First-principles data

Mo₄AuGeC₂ [P6̄m2, #187]
functional: r2SCAN
mean density of states in a window of roughly ±0.2 eV centred on EF: 0.532 states/eV per atom